DFT results

| formula | space group | functional | remark | net moment [μB/formula unit] |
|---|---|---|---|---|
| Ho4H9 | I4/mmm | DFT-r2SCAN | 4f moments left out | 0.00 |